rhombohedral SrZnAsI (No. 166) by PET-OMat-S+D3(BJ) (machine-learned potential) -> conventional cell volume (hexagonal axes, 24 atoms) 700.1 Å³
tetragonal BaLaCuSe4 (No. 107) by HSE06 -> unit cell volume 353.3 Å³, number of formula units Z 2, volume per atom 25.24 Å³
MnAl2O4 spinel (Fd-3m) by r2SCAN+U -> unit cell volume (Z = 8) 553.3 Å³, volume per atom 9.880 Å³
tetragonal Tl2O (No. 115) by rev-vdW-DF2 -> volume of the unit cell (3 atoms) 77.40 Å³
monoclinic FeCo4Pd5PtCu (No. 6) by r²SCAN -> unit cell volume 160.8 Å³, number of atoms in the cell 12, volume per atom 13.40 Å³
orthorhombic Cr2MoO9 (No. 65) by PBEsol -> volume of the conventional unit cell (Z = 2) 321.5 Å³
MoIr (P-6m2) by HSE06 -> unit cell volume 28.99 Å³, number of formula units Z 1
spinel HgCr2Se4 by LDA -> unit cell volume (Z = 8) 1181 Å³, volume per atom 21.09 Å³
tetragonal Cd3SeTe2 (No. 119) by LDA -> unit cell volume (Z = 2) 367.2 Å³
tetragonal NaMg5O5F (No. 123) by r²SCAN -> unit-cell volume (12 atoms) 116.0 Å³
orthorhombic LiYSn (No. 62) by r²SCAN -> unit cell volume 278.6 Å³, number of atoms in the cell 12
Pd4Al3In5 (P-43m) by TM -> volume of the conventional unit cell 238.2 Å³, number of formula units Z 1
monoclinic CsWO3(OH) (No. 14) by r²SCAN -> conventional cell volume (Z = 4) 423.9 Å³, volume per atom 15.14 Å³
tetragonal Li2AgSn2 (No. 141) by r2SCAN+rVV10 -> volume of the unit cell 414.2 Å³, number of formula units Z 4
Bi2ScAlO6 (P4/mmm) by r²SCAN -> unit cell volume 119.0 Å³, number of atoms in the cell 10
monoclinic Ti2TaWC4 (No. 10) by r²SCAN -> volume of the conventional unit cell 83.28 Å³, number of formula units Z 1
cubic ZnCdIn4O8 (No. 216) by WC -> cell volume V 743.7 Å³, number of formula units Z 4, volume per atom 13.28 Å³
trigonal Na2GeTeO6 (No. 163) by r²SCAN -> unit cell volume 239.2 Å³, number of atoms in the cell 20
Co4CuPt3 (Cm) by MACE-MPA-0 (machine-learned potential) -> unit-cell volume 209.6 Å³, number of atoms in the cell 16
monoclinic Ru3O3F8 (No. 15) by r²SCAN -> cell volume V 780.1 Å³, number of atoms in the cell 56, volume per atom 13.93 Å³
wurtzite BAs by r²SCAN -> volume of the conventional unit cell 54.78 Å³, number of formula units Z 2
K2BaSnI6 (R3) by HSE06 -> unit cell volume (hexagonal axes) 1489 Å³, number of formula units Z 3, volume per atom 49.64 Å³
LaScAl2O6 (P4/mmm) by PBE -> volume of the conventional unit cell (Z = 1) 103.8 Å³
monoclinic Au3Cu2 (No. 12) by PET-MAD-S 1.6 (machine-learned potential) -> conventional cell volume 154.1 Å³, number of atoms in the cell 10
monoclinic In4Al2P3Sb3 (No. 8) by PBEsol -> unit cell volume (Z = 2) 667.8 Å³
orthorhombic Al2TeS2 (No. 36) by r2SCAN+rVV10 -> unit cell volume 506.0 Å³, number of atoms in the cell 20
Mg8NiPd5Cu2 (P2/m) by r²SCAN -> unit cell volume 246.2 Å³, number of atoms in the cell 16, volume per atom 15.39 Å³
W4Si7Ge (Imm2) by r²SCAN -> unit cell volume 326.9 Å³, number of atoms in the cell 24
hexagonal BaNi2Cu3 (No. 191) by r²SCAN -> unit-cell volume (6 atoms) 93.61 Å³, volume per atom 15.60 Å³
tetragonal V2S (No. 129) by r2SCAN+D3(BJ) -> unit cell volume 82.83 Å³, number of atoms in the cell 6, volume per atom 13.81 Å³
monoclinic CaPbGa2O5 (No. 8) by PBEsol -> unit-cell volume (Z = 4) 462.0 Å³
monoclinic CuAu (No. 12) by r²SCAN -> unit cell volume (8 atoms) 116.2 Å³